First-principles data

monoclinic BaAlBO$_4$ (space group C2) was studied in r²SCAN, where its magnetic moment per formula unit equals 0.00 μB.
rhombohedral RuAlCl$_6$ (space group R-3m) was studied in optB88-vdW (remark: not the ground state), where its magnetic moment per formula unit equals 0.00 μB.
cubic CaAuBi was studied in PBE, where its magnetic moment per formula unit equals 0.00 μB.
Within r2SCAN+rVV10, orthorhombic SrGdCuSe$_3$ (space group Pnma) (remark: the magnetic order is undecided) is found to have a magnetic moment per formula unit of 0.00 μB.